Computed values

1. LuNi2Sb [P6_3/mmc, #194]: PBEsol conventional cell volume (8 atoms) 130.9 Å³
2. tetragonal Al$_{3}$Zn$_{2}$Ni$_{5}$ [P4/mmm]: PBE volume of the conventional unit cell 121.3 Å³, number of atoms in the cell 10
3. monoclinic RhNbMnSe$_{4}$ [Cm]: r2SCAN unit cell volume 289.9 Å³, number of atoms in the cell 14
4. cubic LaCsCl$_{3}$ [Pm$\bar{3}$m]: r2SCAN unit cell volume 179.8 Å³, number of formula units Z 1
5. WC-type ZrSe [P$\bar{6}$m2]: rev-vdW-DF2 unit cell volume (2 atoms) 39.87 Å³
6. Ga2AlInAs3Sb [Cm]: LDA volume of the conventional unit cell 397.6 Å³, number of formula units Z 2
7. YScAuAg [P4mm]: PET-MAD-S 1.6 (machine-learned potential) volume of the conventional unit cell (4 atoms) 86.36 Å³
8. Th3RuI3 [P21/m]: r2SCAN+rVV10 unit cell volume 481.3 Å³, number of formula units Z 2